Calculated properties

* Re3Se6TaTe2 (P-6m2, #187): rev-vdW-DF2 magnetic moment 0.01 μ_B/atom
* FeNa3O3 (Cc, #9): r2SCAN+U magnetic moment 0.00 μ_B/atom
* C3CrTiW (P3m1, #156): WC magnetic moment 0.30 μ_B/atom
* Cl8CsCu2Pd (C2/m, #12): r2SCAN+rVV10 magnetic moment 0.00 μ_B/atom
* B2GdK3O6 (Pnnm, #58): DFT-r2SCAN magnetic moment 0.58 μ_B/atom
* CuFe4Zr5 (P4/mmm, #123): DFT-r2SCAN magnetic moment 0.00 μ_B/atom
* FeCu2Al4 (R-3m): DFT-r2SCAN magnetic moment 0.00 μ_B/atom
* CaMgZn4 (F-43m): DFT-r2SCAN magnetic moment 0.00 μ_B/atom
* RbBeAmF6 (P21/m): DFT-r2SCAN magnetic moment 0.00 μ_B/atom
* InPuOTe2 (P4/nmm): r2SCAN+rVV10 magnetic moment 0.91 μ_B/atom
* GeV2O7 (C2/c): DFT-r2SCAN magnetic moment 0.00 μ_B/atom
* Fe4AuGeC2 (P-6m2): rMS-RPBEl magnetic moment 0.70 μ_B/atom
* FePd8 (I4/mmm, #139), magnetic ordering: ferromagnetic: DFT-PBEsol magnetic moment 0.62 μ_B/atom
* NpO12Rb2W3 (R-3m, #166): r2SCAN+U magnetic moment 0.00 μ_B/atom
* PtS6SbV (P-1, #2): r2SCAN+rVV10 magnetic moment 0.00 μ_B/atom
* CrCs2Cu2Te4 (C2/m, #12): r2SCAN+rVV10 magnetic moment 0.32 μ_B/atom
* FeScAlCrTe6 (P-1): r2SCAN+rVV10 magnetic moment 0.00 μ_B/atom
* Br6NaOs (R-3m, #166), P = 1 GPa: DFT (LDA) magnetic moment 0.22 μ_B/atom
* O6SiZn3 (C222_1, #20): DFT-r2SCAN magnetic moment 0.00 μ_B/atom
* K2Pu2Se6U (C2/m, #12): r2SCAN+rVV10 magnetic moment 1.09 μ_B/atom
* HfNi3O5 (P2_1/m, #11): r2SCAN+U magnetic moment 0.00 μ_B/atom
* Ba2S5Y2 (Pnma, #62): DFT-r2SCAN magnetic moment 0.00 μ_B/atom
* FeMoP (Pnma, #62): DFT-r2SCAN magnetic moment 0.00 μ_B/atom
* As2Fe3O8 (P-1, #2), (001)-plane biaxial strain: -1%: r2SCAN+rVV10 magnetic moment 0.92 μ_B/atom
* O5VY2 (C2/c, #15): r2SCAN+U magnetic moment 0.12 μ_B/atom
* Ge3Ti4V (P6_322, #182): DFT-r2SCAN magnetic moment 0.00 μ_B/atom
* AlCoNiRu, (100) film, ≈7 Å thick, Al → Ir substitution at the outermost Al sites: DFT-r2SCAN magnetic moment 1.05 μ_B/atom
* Na4Cr3NiO8 (P2/m): DFT-r2SCAN magnetic moment 0.62 μ_B/atom
* EuHgNaSb (F-43m, #216): r2SCAN+rVV10 magnetic moment 1.75 μ_B/atom
* As5Ce (P2_1/m, #11): HISS magnetic moment 0.17 μ_B/atom
* HfMgSc3 (P2_1/m, #11): DFT-r2SCAN magnetic moment 0.00 μ_B/atom
* Bi2Mo2O7 (Fd-3m): DFT-PBEsol magnetic moment 0.36 μ_B/atom